Computed values

formula & space group & method & remark & total spin moment [μB/formula unit] \\
\hline
B2 CoFe & Pm-3m & LDA & - & 4.46 \\
Co3Pt2Ni3 & P4mm & PBE & another spin order may be lower & 8.20 \\
LuNbO$_{3}$ & P$\bar{1}$, no. 2 & r2SCAN & - & 0.00 \\
Lu2CdS4 & Fd-3m & r2SCAN+rVV10 & - & 0.00 \\
MnHg$_{2}$Sn$_{2}$ & Fmmm, no. 69 & PBE & another spin order may be lower & 0.92 \\
B$_{6}$C$_{2}$F$_{12}$ & R$\bar{3}$, no. 148 & HSE06+D3 & - & 0.00 \\
La12RuIr6 & R-3 & r2SCAN & - & 0.00 \\
Sc$_{2}$V$_{2}$O$_{7}$ & C2/m, no. 12 & HSE06 & - & 2.00 \\
Ag$_{2}$FeCuBi$_{2}$O$_{8}$ & P$\bar{4}$, no. 81 & LDA & another spin order may be lower & 3.19 \\
GdLaRu$_{4}$Si$_{4}$ & Cmmm, no. 65 & PBE & another spin order may be lower & 7.08 \\
BeGeN$_{2}$ & Pna2$_{1}$, no. 33 & r2SCAN & - & 0.00 \\
pyrite-type manganese diselenide & Pa$\bar{3}$, no. 205 & HSE06 & in its own antiferromagnetic order & 0.00 \\